Formula  Space group  Method  Result
GaGeBr3  Cmcm  r2SCAN+rVV10  hole effective mass along c 0.42 m0; a-axis hole effective mass 0.49 m0; hole mass along the b-axis 0.90 m0
monoclinic Cd2Si(P2O7)2  C2/c  DFT-r2SCAN  hole mass along the b-axis 4.5 m0; hole effective mass at 3 degrees from the crystallographic a direction 18 m0